First-principles data

According to r2SCAN+rVV10, Cd17Br32 in R-3m has a total magnetic moment of 0.00 μB/formula unit.
According to r2SCAN, cubic Ag1 Ir1 O3 in F-43m, No. 216 (remark: the magnetic order is undecided) has a total magnetic moment of 0.53 μB/formula unit.
According to HSEsol, orthorhombic Cu2 Hf1 Mg1 Te4 in Cmm2, No. 35 has a total magnetic moment of 0.00 μB/formula unit.
According to r2SCAN, monoclinic As1 Pt16 Si15 in Pm, No. 6 has a total magnetic moment of 0.00 μB/formula unit.
According to HSE06, rhombohedral O8 Pt4 Rb1 in R-3m, No. 166 (remark: the magnetic order is undecided) has a total magnetic moment of 1.00 μB/formula unit.
According to r2SCAN+rVV10, triclinic Ge1 Na1 Ni2 O6 in P1, No. 1 (remark: the magnetic order is undecided) has a total magnetic moment of 0.00 μB/formula unit.
According to r2SCAN+U, Rb2Co3F12 in P-1 (remark: the magnetic order is undecided) has a total magnetic moment of 0.00 μB/formula unit.
According to HSE06, monoclinic Cl1 Fe1 O2 Sr1 in C2/m, No. 12 (remark: not the ground state) has a total magnetic moment of 5.0 μB/formula unit.